Calculated properties

TaMo4Se10 (#1)
functional: r2SCAN+rVV10
bulk modulus K: 52 GPa

rocksalt strontium monoselenide (#225)
functional: r2SCANh
bulk modulus K: 46 GPa
expt.: bulk modulus = 46.7 GPa (298 K, isothermal)

CaThSe2 (#166)
functional: r2SCAN meta-GGA
bulk modulus K: 74 GPa

La2Cu2O5 (#55)
functional: r2SCAN meta-GGA
bulk modulus K: 136 GPa

Ta3Al (Pm-3n)
functional: r2SCAN meta-GGA
bulk modulus K: 186 GPa

La2IrAs2 (#194)
functional: r2SCAN+rVV10
bulk modulus K: 100 GPa

YWN3 (#11)
functional: r2SCAN meta-GGA
bulk modulus K: 103 GPa

K3PtO4 (P4/mmm)
functional: r2SCAN meta-GGA
bulk modulus K: 42 GPa

orthorhombic plumbous chloride, under 8 GPa pressure
functional: GGA-PBEsol
bulk modulus K: 75 GPa
expt.: PbCl2 (Pnma) at ambient pressure: bulk modulus = 34 GPa

NiZnP (#216)
functional: r2SCAN meta-GGA
bulk modulus K: 144 GPa

Lu6MoSb2 (#189)
functional: r2SCAN+rVV10
bulk modulus K: 72 GPa

LaCoGeN (#129)
functional: r2SCAN meta-GGA
bulk modulus K: 145 GPa

La2NiSnN (#11)
functional: r2SCAN meta-GGA
bulk modulus K: 77 GPa

SrSiF6 (R-3m)
functional: r2SCAN+rVV10
bulk modulus K: 78 GPa

Li2MgBr4 (#65)
functional: r2SCAN+rVV10
bulk modulus K: 25 GPa

trilithium niobate (Li3NbO4) (#121)
functional: GGA-PBEsol
bulk modulus K: 63 GPa